Computed values

When orthorhombic Cu5Ag (space group Pmmm) is calculated with DFT-r2SCAN, the worst-axis ρ_0λ is 8.07 ×10⁻¹⁶ Ω m².
We ran DFT-r2SCAN on tetragonal Fe4Pd5Ag (space group P4/mmm) and found that its worst-axis ρ_0λ is 14.3 ×10⁻¹⁶ Ω m² and its transport spin polarization P_t is 49 %.
When trigonal RhPd7Pt4 (space group P-3m1) is calculated with DFT-r2SCAN, the worst-axis ρ_0λ is 10.1 ×10⁻¹⁶ Ω m² and the transport spin polarization P_t is 6 %.
We ran DFT-r2SCAN on monoclinic Au6ZnSn (space group C2/m) and found that its worst-axis ρ_0λ is 11.7 ×10⁻¹⁶ Ω m².
When rhombohedral Y2TiAl3 (space group R-3m) is calculated with DFT-r2SCAN, the worst-axis ρ_0λ is 65.2 ×10⁻¹⁶ Ω m².
We ran DFT-r2SCAN on Zr2CoGa3 (space group Cm) and found that its worst-axis ρ_0λ is 46.0 ×10⁻¹⁶ Ω m².
We ran DFT-r2SCAN on tetragonal BaAuIn2Ga (space group I4mm) and found that its worst-axis ρ_0λ is 20.3 ×10⁻¹⁶ Ω m².
We ran r2SCAN+rVV10 on monoclinic Ba2AuBi2 (space group C2/m) and found that its worst-axis ρ_0λ is 792 ×10⁻¹⁶ Ω m².